Computed values

According to r2SCAN+rVV10, KHg(CN)2Cl·H2O (Pnma, orthorhombic) has a specific heat at constant volume at 298 K of 0.536 kJ/(kg K).
At the DFT (r2SCAN) level, CN (Pnnm) shows a mass density of 3.51 g/cc and a decomposition energy (negative if stable) of 421 meV per atom.
At the PBEsol+D3(BJ) level, CuHg2AlSe4 (I-42m, tetragonal) shows a V/N of 24.6 Å³/atom.
At the r2SCAN+rVV10 level, the (110) surface of La4SnBi2 (I-42d) (ending in Sn over La and, on the other side, ending in La over Bi) shows a surface energy γ̄ (mean of top and bottom surfaces) of 1.01 J m-2 and an isotropic part of the mean tensile surface stress of 0.3 N/m.
According to MACE-MPA-0 (machine-learned potential), Na3Hg2In3Te8 (P-4) (at 1.5 GPa) has a V/N of 36.4 Å³/atom.
According to mBEEF, In8Sn3 (C2/m) (remark: doubtful: it includes the strain energy of another functional's geometry) has a formation energy of 0.03 eV per atom.
At the DFT (r2SCAN) level, Au3Sb (Pm-3m, cubic) shows an interband contribution to ε2 at 3 eV of 11 and an interband contribution to ε2 at 5 eV of 6.8.
According to DFT (r2SCAN), FePd2 (I4/mmm, tetragonal) has an orbital-resolved DOS at EF for Fe 3d (eV⁻¹ per Fe atom) of 0.79 and an orbital-resolved DOS at EF for Pd 4d (eV⁻¹ per Pd atom) of 0.27.
According to r2SCAN+rVV10, amorphous In67Zn33 oxide (remark: a learned potential made the glass) has a ρ of 6.50 g/cc.
According to DFT (r2SCAN), NaInW2O8 (P2/c, monoclinic) has a Na-site Vzz of -0.64 ×10²¹ V/m², an asymmetry parameter of the electric field gradient at Na of 0.11, a magnitude of CQ(Na) of 1.62 MHz, a max. NQR freq. (Na) of 0.811 MHz, an In-site Vzz of -5.51 ×10²¹ V/m² and an asymmetry parameter of the electric field gradient at In of 0.96.
At the DFT (r2SCAN) level, SrNbF6 (C2, monoclinic) shows a Nb 4d electron count per atom (filled states) of 2.5, a Nb 4d-band center vs. VBM (occupied states) of -5.67 eV, a F 2p electron count per atom (filled states) of 5.6 and a F 2p-band center vs. VBM (occupied states) of -6.49 eV.
At the DFT (r2SCAN) level, DyZnGa (P63/mmc, hexagonal) (remark: 4f moments left out) shows a magnetic moment per atom of 0.00 μB/atom.